formula; space group; functional; cell volume [Å³]; number of formula units Z; volume per atom [Å³]
FeCoB2; Amm2, No. 38; PET-OMat-S (machine-learned potential); 62.86; 2; 7.858